Simulation summary

Q: What does PBEsol+DMFT at 600 K give for Ba2VWO6 (space group Fm-3m) (double counting: following, kelvin: 600)?
A: The share of the density of states projected onto magnetic ions at the poorer gap edge in dynamical mean-field theory (0 if there is no gap or a wide band sets it) is 6 %.

Q: What does PBEsol+DMFT at 600 K with a fixed double counting give for KNi2Se2 (space group I4/mmm) (double counting: fixed, kelvin: 600)?
A: The share of the density of states projected onto magnetic ions at the poorer gap edge in dynamical mean-field theory (0 if there is no gap or a wide band sets it) is 0.0 %.

Q: What does PBEsol+DMFT at 600 K give for MoF3 (space group R-3c) (double counting: following, kelvin: 600)?
A: The share of the density of states projected onto magnetic ions at the poorer gap edge in dynamical mean-field theory (0 if there is no gap or a wide band sets it) is 90 %.

Task: estimate the PBEsol+DMFT at 600 K result for chromium sulfide bromide (space group Pmmn).
Answer: share of the density of states projected onto magnetic ions at the poorer gap edge in dynamical mean-field theory (0 if there is no gap or a wide band sets it) 64 % and average long-lived magnetic moment of the Cr atoms from DMFT 3.1 μ_B

Task: estimate the PBEsol+DMFT at 600 K result for Cr3O4(OH)F (space group Cm) (double counting: following, kelvin: 600).
Answer: share of the density of states projected onto magnetic ions at the poorer gap edge in dynamical mean-field theory (0 if there is no gap or a wide band sets it) 0.0 % and average long-lived magnetic moment of the Cr atoms from DMFT 2.6 μ_B

Q: What does PBEsol+DMFT at 600 K with U = 5.5 eV give for La2YMn3P3O3 (space group Pmmn) (u: 5.5, double counting: following, kelvin: 600)?
A: The share of the density of states projected onto magnetic ions at the poorer gap edge in dynamical mean-field theory (0 if there is no gap or a wide band sets it) is 39 %.

Q: What does PBEsol+DMFT at 600 K with a fixed double counting give for LuCo2 (space group I41/amd) (double counting: fixed, kelvin: 600)?
A: The share of the density of states projected onto magnetic ions at the poorer gap edge in dynamical mean-field theory (0 if there is no gap or a wide band sets it) is 0.0 %.

Q: What does PBEsol+DMFT at 600 K with U = 6.8 eV and a fixed double counting give for ThCo4B (space group P6/mmm) (u: 6.8, double counting: fixed, kelvin: 600)?
A: The share of the density of states projected onto magnetic ions at the poorer gap edge in dynamical mean-field theory (0 if there is no gap or a wide band sets it) is 0.0 %.

Task: estimate the PBEsol+DMFT at 600 K with a fixed double counting result for YCo3Zn2 (space group P6/mmm) (double counting: fixed, kelvin: 600).
Answer: share of the density of states projected onto magnetic ions at the poorer gap edge in dynamical mean-field theory (0 if there is no gap or a wide band sets it) 0.0 %

Q: What does PBEsol+DMFT at 600 K give for spinel cobalt orthotitanate (space group Fd-3m) (double counting: following, kelvin: 600)?
A: The share of the density of states projected onto magnetic ions at the poorer gap edge in dynamical mean-field theory (0 if there is no gap or a wide band sets it) is 19 %.

Task: estimate the PBEsol+DMFT at 600 K result for HeCoF3 (space group I4/mcm) (double counting: following, kelvin: 600).
Answer: share of the density of states projected onto magnetic ions at the poorer gap edge in dynamical mean-field theory (0 if there is no gap or a wide band sets it) 67 %

Q: What does PBEsol+DMFT at 600 K give for CsZnCoF6 (space group Imma)?
A: The share of the density of states projected onto magnetic ions at the poorer gap edge in dynamical mean-field theory (0 if there is no gap or a wide band sets it) is 13 % and the average long-lived magnetic moment of the Co atoms from DMFT is 3.8 μ_B.